Within r²SCAN with HSE06's shift, amorphous gallium-germanium-silicon-selenium (9 at.% Ga, 6 at.% Ge, 18 at.% Si and 67 at.% Se) (remark: a learned potential made the glass) is found to have a refractive index at a wavelength of 1550 nm of 2.260.
Within LDA, hexagonal TiSTe (P$\bar{6}$m2) is found to have an atomic volume of 20.6 Å³/atom.
F on O's site in Sn3O4 (P21/c) (site 4e at 0.23 0.68 0.5, in the growth that favours it most) was studied in r²SCAN+rVV10 with HSE06 band edges, where its defect formation energy at mid-gap equals 0.42 eV.
Within r2SCAN, SrCa2AsN (P4/mmm) is found to have a theoretical E$_{g}$ (direct) of 0.66 eV.
Within r²SCAN+rVV10, SrLaSbTe (R3m) is found to have an E$_{form}$ of -1.71 eV per atom.
Within r2SCAN, rhombohedral In$_{2}$YKCl$_{6}$ (R3) (R3-type order, 70% pairs of dissimilar atoms) (remark: doubtful: a label or description may not fit the structure that was computed) is found to have a configurational energy relative to the ordered R3 structure containing 100% unlike pairs of 4.253 meV atom⁻¹.
Within r2SCAN, orthorhombic InFeMg$_{3}$N$_{4}$ (Pbcn) is found to have a magnetic moment of 0.00 Bohr magnetons per atom.
Within r2SCAN, monoclinic Ca$_{2}$P$_{2}$S$_{6}$ (P2$_{1}$/c) is found to have a mean Bader charge on calcium atoms of 1.57 e, a mean Bader charge on phosphorus atoms of 1.35 e and a mean Bader charge on sulfur atoms of -0.98 e.